## Al substituting for Si at the type-B CoSi2(111)/Si(111) interface, areal density 0.65 × 10¹⁴ cm⁻²
DFT-r2SCAN results
remark: an idealized interface; this method failed its lab check
ΔΦ_Bn (doped − undoped): 0.00 eV

## W impurity at the Ti site of the TiSi(001)/Si(111) heterointerface, areal density 0.49 × 10¹⁴ cm⁻²
DFT-r2SCAN results
remark: an idealized interface; this method failed its lab check
ΔΦ_Bn (doped − undoped): -0.04 eV